Compound	Symmetry	System	Theory	Remark	Result
RhPoBr	-	V_Br^0 center in a sheet, 36-atom cell	LDA	doubtful	total spin magnetic moment of the cell 0.000 μ_B; maximum site-projected spin moment 0.000 μ_B
Sr3SiO	#74	Sb_Si center, 1 in 8	r²SCAN+D3(BJ)-ATM	doubtful	total spin magnetic moment of the cell 0.214 μ_B; maximum site-projected spin moment 0.005 μ_B
Ge2SiN4	I-42d	Al substituting for Ge, 12.5% Al	PBEsol	-	total spin magnetic moment of the cell 1 μ_B; maximum site-projected spin moment 0.060 μ_B
TlCu2InCl6	#148	Cd_In center, 1 in 4	r2SCAN	-	total spin magnetic moment of the cell 1 μ_B; maximum site-projected spin moment 0.123 μ_B
Cu2ZnSiSe4	#31	Mn_Si center, 1 in 4	r²SCAN+rVV10	-	total spin magnetic moment of the cell 3.074 μ_B; maximum site-projected spin moment 4.037 μ_B
MnI4	#2	V_I^0 center (1-fold site), 30-atom cell	rVV10	-	total spin magnetic moment of the cell 19 μ_B; maximum site-projected spin moment 3.661 μ_B
SrMg2F6	P-31m	Cu substituting for Mg, 1 in 6	PBEsol	-	total spin magnetic moment of the cell 1 μ_B; maximum site-projected spin moment 0.725 μ_B
CaSc2MoO6	#146	Ca_Sc^0 center (site 1 of 2), 40-atom cell	r2SCAN	-	total spin magnetic moment of the cell 7 μ_B; maximum site-projected spin moment 1.179 μ_B
CuBC4N4	#215	Ga_Cu center, 1 in 4	r²SCAN+D4	-	total spin magnetic moment of the cell 2 μ_B; maximum site-projected spin moment 0.089 μ_B
MgZn3SSe3	#8	Cu_Mg center, 1 in 4	r2SCAN	doubtful: the moment doesn't fit the electron count, so bands are partly filled on this k-mesh	total spin magnetic moment of the cell 0.522 μ_B; maximum site-projected spin moment 0.215 μ_B
CaMg2S3	#164	Mg_i^0 center, 24-atom cell	r²SCAN+D3(BJ)	doubtful: the moment doesn't fit the electron count, so bands are partly filled on this k-mesh	total spin magnetic moment of the cell 1.777 μ_B; maximum site-projected spin moment 0.132 μ_B
hexagonal ZnIn2S4	#164	As_S center (site 1 of 4), 1 in 24	r²SCAN+D3(BJ)	doubtful: the cells may differ in a second way, such as a distortion that only some of them made, so their differences needn't come from the stated change	total spin magnetic moment of the cell 0.962 μ_B; maximum site-projected spin moment 0.170 μ_B
molybdenite (MoS2)	#194	La_Mo center, 1 in 8	r²SCAN+D3(BJ)	doubtful	total spin magnetic moment of the cell 2.875 μ_B; maximum site-projected spin moment 0.452 μ_B
chalcopyrite ZnSiP2	#122	Pb_Zn center, 1 in 8	LDA	doubtful	total spin magnetic moment of the cell 0.000 μ_B
cubic perovskite SrSiO3	-	Cu_Si center, 1 in 8	PBEsol+SOC	doubtful: the moment doesn't fit the electron count, so bands are partly filled on this k-mesh	total spin magnetic moment of the cell 2.132 μ_B; maximum site-projected spin moment 0.908 μ_B; maximum absolute site-resolved orbital moment m_orb 0.104 μ_B
CaB2N3H13	#14	C_N center (site 3 of 3), 1 in 12	rVV10	-	total spin magnetic moment of the cell 1 μ_B
Rb6HgS4	#186	N_S center (8-fold site), 1 in 16	r²SCAN+rVV10	-	total spin magnetic moment of the cell 1 μ_B; maximum site-projected spin moment 0.809 μ_B
La2Sn2O7	#227	Fe_Sn center, 1 in 8	vdW-DF2	-	total spin magnetic moment of the cell 1.999 μ_B; maximum site-projected spin moment 1.755 μ_B
NaAg3HfS4	#215	Ag_S^0 center, 36-atom cell	PBEsol	-	total spin magnetic moment of the cell 1 μ_B; maximum site-projected spin moment 0.124 μ_B
AgCl	#160	Se_Cl center (site 2 of 4), 1 in 16	r²SCAN+D3(BJ)	doubtful: the moment doesn't fit the electron count, so bands are partly filled on this k-mesh	total spin magnetic moment of the cell 0.778 μ_B; maximum site-projected spin moment 0.242 μ_B
Cs2NaYCl6	#225	Se_Cl center, 1 in 24	PBEsol	-	total spin magnetic moment of the cell 1 μ_B; maximum site-projected spin moment 0.622 μ_B
K2NiF4-type Ca2SiO4	-	Pt_Ca center, 1 in 10	PBEsol	-	total spin magnetic moment of the cell 1.998 μ_B; maximum site-projected spin moment 1.273 μ_B
BiTaO4	P-1	Cr substituting for Bi (site 1 of 2), 1 in 4	TASK	-	total spin magnetic moment of the cell 3.001 μ_B
Ba2BiTaO6	#12	P_O center (4-fold site), 1 in 18	PBEsol	-	total spin magnetic moment of the cell 1 μ_B; maximum site-projected spin moment 0.463 μ_B